DFT (r2SCAN) predicts that Hf2CTe (P6_3/mmc) has a bulk modulus B of 150 GPa.

r2SCAN+U predicts that BiFeO3 (R-3c) has an electron eff. mass (ab plane) of 1.1 m_0 and an electron mass parallel to the c-axis of 0.40 m_0.

DFT (r2SCAN) gives Ag2AlF5 (Immm) (at 300 K) an a-axis κph within one 100 nm crystallite of 3.4 W/m·K, a phonon thermal conductivity in the b direction inside one 100 nm grain of 1.8 W/m·K and an intragranular κ_lat along the c axis (grain size 100 nm) of 1.1 W/m·K.

r2SCAN + spin-orbit coupling gives holes in RuMo2Se4 (P-1) (remark: The undoped crystal's own electrons and holes change the coefficient by 10 μV/K or more up to 10¹⁸ per cm³ at 600 K and up to 10¹⁹ at 900 K, and the second set's often at heavier doping and lower temperature too. Those values, of which some even have their sign reversed, hang on the gap, and on giving electrons and holes the same relaxation time. r2SCAN usually makes a gap too narrow. HSE06 gives these bands a gap of 0.85 eV) a maximum power factor per unit relaxation time (PF/τ) for Seebeck magnitudes ≥ 100 μV/K at 300 K of 4.3 ×10¹⁰ W/(m K² s).

SCAN gives AgSnAs (C2) (remark: doubtful: it includes the strain energy of another functional's geometry) a ΔEf of 0.09 eV per atom.

r2SCAN+U gives Mn2FeO4 (C2/m) a Drude plasma energy ħΩ_p of 1.23 eV, a Fermi-surface rms average of vF of 1.39 ×10⁵ m/s, a ρ0λ product of 49.8 ×10⁻¹⁶ Ω m², a smallest intraband plasma frequency of 0.46 eV, a ħω_p (max) of 1.93 eV and a ρ0λ along the best axis of 21.6 ×10⁻¹⁶ Ω m².

r2SCAN shifted to the HSE06 gap predicts that La2GeO4(CO3) (P-1) has an E_onset (direct absorption, α = 1/μm) of 6.48 eV, a calculated excess of the optical onset over the energy gap of 0.30 eV, an E_onset (direct absorption, α = 10/μm) of 6.99 eV, a direct absorption coefficient at 589 nm of 0.00 per μm and an ideal solar cell efficiency for a 0.5 μm thick absorber with direct absorption only of 0.0 %.

hybrid DFT (HSE06) gives CrTa4S8 (P63/mmc) a calculated bandgap energy of 0.00 eV.

DFT (LDA) gives CrZn (P4/nmm) (spins up-down-up-down) a largest local magnetic moment (spin contribution) of 0.000 Bohr magnetons and an energy relative to the ferromagnetically initialized state of 0.000 meV per Cr atom.

r2SCAN+rVV10 gives K2AgPa2Se6 (C2/c) a magnetization of 0.033 T and a spin polarization P at the Fermi energy of 100 %.

DFT (r2SCAN) predicts that TiPt3Al2 (Pmmm) has a mean atomic volume of 14.8 Å³/atom.

PBE0 gives a C_O-Mg_Si pair in alpha-quartz SiO2 (P3_221) (remark: C_O–Mg_Si(-4) may not be converged) a complex binding energy ((C_O–Mg_Si)⁴⁻ formed from C_O²⁻ + Mg_Si²⁻, positive means attraction) of -3.93 eV.

r2SCAN+D3 predicts that a-S53Ge37Si10 (remark: a learned potential made the glass) has a calculated energy gap excluding band tails of 2.041 eV.

r2SCAN and r2SCAN+rVV10 gives In3ZrF7 (P1) (remark: signs depend on the cell's orientation) an ionic part of the EO coefficient r11 of -12.7 pm/V, an ionic part of the EO coefficient r53 of -8.41 pm/V, an ionic part of the EO coefficient r63 of -5.87 pm/V, an ionic part of the EO coefficient r23 of 5.49 pm/V, an ionic part of the EO coefficient r52 of -4.97 pm/V and an ionic part of the EO coefficient r13 of 4.28 pm/V.

DFT (r2SCAN) predicts that Y2Rh3Pt (R-3m) has a closest Rh–Rh contact distance of 2.66 Å, a closest Rh–Pt contact distance of 2.67 Å and a closest Y–Rh contact distance of 3.12 Å.

r2SCAN+U predicts that Zn3MnF8 (Cm) has an elastic constant C46 of -0.7 GPa.

r2SCAN+U gives InVO3 (P-1) a calculated bandgap energy of 0.63 eV.

DFT (r2SCAN) predicts that NaNbB4 (P6/mmm) has a perceptual lightness L* of 73, a CIELAB a* of 1, a CIE b* of 6 and a CIELAB chroma of 6.

r2SCAN+rVV10 gives MoP(10-10) on a SnO2(100) substrate (remark: this method failed a lab check: work of separation) a work of separation W_sep of 1.26 J m⁻².

r2SCAN+rVV10 shifted to the HSE06 gap gives BiThNSe2 (P4/nmm) a calculated excess of the optical onset over the energy gap of 0.28 eV, an E_onset (direct absorption, α = 10/μm) of 1.29 eV, a direct absorption coefficient at 589 nm of 47 per μm and an ideal solar cell efficiency for a 0.5 μm thick absorber with direct absorption only of 19.9 %.

DFT (r2SCAN) predicts that MgZrIr2 (P4/mmm) has an absorption cross section per unit volume of a small sphere in water from 400 to 700 nm of 14 μm²/μm³ and an absorption cross section per unit volume of a small sphere in water from 700 to 1350 nm of 3.5 μm²/μm³.

DFT (r2SCAN) predicts that spinel MgCo2O4 (temperature: 300, grain: 2000) has a lattice contribution to the thermal conductivity at 300 K, maximized over direction (Boltzmann equation, r2SCAN functional) of 64.19 W/m·K, an isotopically pure average lattice thermal conductivity at 300 K (r2SCAN, BTE) of 64.95 W/m·K, a fractional four-phonon contribution to the inverse lifetime of heat-carrying phonons at 300 K from Boltzmann transport theory at the r2SCAN level of 2.1 %, a cutoff MFP giving half of the total lattice thermal conductivity at 300 K by the BTE with the r2SCAN meta-GGA of 195.5 nm, a lattice thermal conductivity along the a axis at 300 K from the Boltzmann transport equation with r2SCAN of 64.19 W/m·K and a κph(300 K) parallel to b from the Peierls–Boltzmann equation at the r²SCAN level of 64.19 W/m·K.

r2SCAN with HSE06 band edges predicts that interstitial O in Ruddlesden-Popper Sr2SnO4 (I4/mmm) has a no. of unpaired electrons for defect charge +1 of 1, a no. of unpaired electrons for defect charge 0 of 0.00 and a no. of unpaired electrons for defect charge -2 of 0.00.

DFT (r2SCAN) predicts that Mn2Al5 (C2/m) has a mean net atomic charge of Mn from Bader analysis of -0.75 e and a mean net atomic charge of Al from Bader analysis of 0.30 e.